DFT results

Within r2SCAN meta-GGA, BaCoGa2 (space group Cmcm) is found to have a formation enthalpy of -0.27 eV atom⁻¹.